Crystal, Symmetry, System, Theory, Remark, Result
Pt₂Sn, I4/mmm, -, DFT (r2SCAN), -, width of the hyperbolic region 0.00 eV; average imaginary part of the interband relative permittivity (800–2500 nm) 14
SrMg₄Sn₂, P4₂/mnm, -, DFT (r2SCAN), -, intensity reflection coefficient at 450 nm 60 %; intensity reflection coefficient at 550 nm 61 %; intensity reflection coefficient at 633 nm 55 %; intensity reflection coefficient at 650 nm 55 %
NZP-type BaTi₄(PO₄)₆, -, -, r²SCAN shifted to the HSE06 gap, -, energy at which direct absorption first reaches 1 per micrometre 4.68 eV; theoretical onset–gap separation (E_onset − E_gap) 0.02 eV; energy at which direct absorption first reaches 10 per micrometre 4.80 eV; absorption coefficient at 589 nm from direct transitions 0.00 per μm; ideal solar cell efficiency for a 0.5 μm thick absorber with direct absorption only 0.0 %
CaBi₃Ru₄O₁₄, C2, -, DFT (r2SCAN), -, single-crystal elastic constant C44 80.8 GPa; single-crystal elastic constant C55 89.1 GPa; single-crystal elastic constant C66 86.5 GPa; single-crystal elastic constant C15 -6.7 GPa; single-crystal elastic constant C25 11.6 GPa; single-crystal elastic constant C35 -0.4 GPa
chromium(III) oxide chloride, -, "N_O in a sheet, 12.5% N doping", DFT (r2SCAN), -, separation of the outermost nuclei along the surface normal 5.054 angstrom; average distance from the impurity site to the 4 nearest atoms 1.967 angstrom; relative change in area per atom 0.423 %
Nb₂Mo₂SSe₇, P3m1, -, hybrid DFT (HSE06), -, average DOS within approximately ±0.4 eV of the Fermi level 0.319 states/eV per atom
Ca₂Cu, I4/mmm, -, TM, -, mean Fermi velocity ⟨v_F⟩ 4.239 10⁵ m/s
Rb₂NaSbCl₆, Fm3̄m, -, hybrid DFT (HSE06), -, theoretical electronic band gap 3.89 eV
Hf₄Nb₂C₃P₃, C2/c, -, DFT (r2SCAN), -, mean atomic volume 14.6 Å³ per atom
NbPSe, Immm, -, DFT (r2SCAN), -, λ_dip (reflectance) 700 nm; reflectance at the local minimum of the reflection spectrum 43 %
8H-zinc(II) sulfide, -, 300 K, DFT (r2SCAN), -, wavenumber below which modes carry 50% of the heat in a polycrystal with 100 nm grains 74 cm^-1; wavenumber below which modes carry 90% of the heat in a polycrystal with 100 nm grains 142 cm^-1
Na2AgYBr6, R3, -, r²SCAN+rVV10 shifted to the HSE06 gap, -, energy at which direct absorption first reaches 1 per micrometre 4.79 eV; theoretical onset–gap separation (E_onset − E_gap) 0.19 eV; energy at which direct absorption first reaches 10 per micrometre 5.03 eV; absorption coefficient at 589 nm from direct transitions 0.00 per μm; ideal solar cell efficiency for a 0.5 μm thick absorber with direct absorption only 0.0 %
TlCuF₃, I4/mcm, "V_Tl⁰, simulation box of 30 atoms", TM, "doubtful: the average over energy may be far from the value at the Fermi level itself, and can even change the other way", average DOS within approximately ±0.4 eV of the Fermi level 0.333 states/eV per atom
C₇H₃F₂N, P2₁/m, under 3 GPa, rVV10, -, softest optical mode frequency at q = 0 (negative if unstable) 44.19 cm^-1
InSnTe₃, C2/m, -, r²SCAN+rVV10, -, single-crystal elastic constant C46 -2.8 GPa
CdZn₃S₄, R3m, -, DFT (r2SCAN), -, mean atomic volume 20.9 Å³ per atom
Sc₂Pd₉Au, P4/mmm, -, DFT (r2SCAN), -, average QTAIM charge of Sc 1.67 e; average QTAIM charge of Pd -0.35 e; average QTAIM charge of Au -0.19 e
PtSe2, P21/c, -, r²SCAN+rVV10, -, mean Se-site bond distance (CN = 3) 2.434 angstrom
Li3YBi2, P-3m1, -, DFT (LDA), -, average DOS within approximately ±0.2 eV of the Fermi level 0.089 states/eV per atom
TiMnCu4In2, P4/mmm, -, DFT (r2SCAN), -, magnetization M 0.54 μ_B/atom
Ba₃Mg₂Sb₄, C2/m, -, r²SCAN+rVV10, -, single-crystal elastic constant C44 26.7 GPa; single-crystal elastic constant C55 24.6 GPa; single-crystal elastic constant C66 19.8 GPa; single-crystal elastic constant C15 4.3 GPa; single-crystal elastic constant C25 -2.4 GPa; single-crystal elastic constant C35 3.5 GPa
TaCu₂Au₃, P4/mmm, -, DFT (r2SCAN), -, formation energy from the elements -0.05 eV atom⁻¹
ScCo₄Zn, F4̄3m, -, DFT (r2SCAN), -, mean atomic volume 12.9 Å³ per atom
Bi₂SSe₂, R3̄m, -, PET-OMAD-S+D3(BJ) (machine-learned potential), -, softest optical mode frequency at q = 0 (negative if unstable) 43.46 cm^-1
SnSi₉, I4̄, "Siᵢ⁰, simulation box of 30 atoms", hybrid DFT (HSE06), doubtful, total spin moment m_s of the cell 0.000 μB
K₂CaYbBi₂, P4̄m2, -, r²SCAN+rVV10, -, m_e* (∥ ab) 0.35 m₀; electron effective mass along the c axis 0.58 m₀
Sr₃Ag₃Ga₈, Immm, -, DFT (r2SCAN), -, "ε″ (interband, 3 eV) 17; ε″ (interband, 5 eV) 4.4"
TiNi₂ZnAl₄, I4/mmm, -, DFT (r2SCAN), -, electric field gradient V_zz at Ti -1.23 ×10²¹ V/m²; Ti quadrupolar asymmetry parameter η_Q 0.00; Ti quadrupolar coupling constant C_Q (absolute value) 7.37 MHz; highest Ti NQR frequency 1.58 MHz; electric field gradient V_zz at Ni -1.62 ×10²¹ V/m²; Ni quadrupolar asymmetry parameter η_Q 0.00
NbCo2Cu, Fm-3m, +0.75% biaxial strain in the (001) plane, hybrid DFT (HSE06), -, softest optical mode frequency at q = 0 (negative if unstable) 206.4 cm^-1
Ta₃Nb₁₃, Amm2, -, DFT (r2SCAN), -, CIELAB lightness L* 77; CIELAB red-green coordinate a* 2; color parameter b* -3; chroma (C*_ab) 4
niobium(V) fluoride, Pmc2₁, -, r²SCAN + SOC, -, valence-band spin splitting Δ_v 4 meV; spin splitting of the conduction band 0.00 meV
bixbyite scandium(III) oxide, -, -, r²SCAN0, -, magnetization M 0.00 μ_B/atom